SeTe7TiZr3 [Pm, monoclinic]; r²SCAN+D3(BJ); mean distance from the Ti site to its 6 nearest neighbours: 2.766 Å